Calculated properties

crystal, symmetry, functional, result
Ti3PdN, I4/mcm, r2SCAN meta-GGA, shear modulus 94.9 GPa; Young's modulus 245 GPa; Poisson's ratio 0.29; ρ_calc 6.42 g/cm^3; bulk modulus B 195 GPa; elastic anisotropy index Aᵁ 0.15
CaFe5O7, Cmcm, r2SCAN+U, incompressibility 158 GPa
ClH8N4P, No. 60, r2SCAN+rVV10, Cl 3p orbital occupancy per atom 5.7; normalized first moment of the occupied Cl 3p projected density of states about the VBM -0.80 eV
NbMoS4, P-6m2, HSE06 hybrid DFT, max abs(m) in Nb atomic spheres 0.46 μ_B